According to DFT-r2SCAN, the (1 1 0) Fe2LiN3Sr2 surface (space group C2/c, #15) (FeN-terminated, with Sr beneath, from the bulk band edges) has a surface ionization energy of 2.9 eV. According to r2SCAN+rVV10, MnScInTe3 (space group Cmcm) has a distance to the next valence band of its spin of 0.19 eV.